DFT results

Compound; Symmetry; Case; Theory; Longest distance from Ag to its first shell of neighbours [Å]; Mean transverse strain [%]
Ag1 Ca6 Pt1; Amm2, orthorhombic; +0.75% uniaxial strain along [010]; r2SCAN; 3.338; -0.313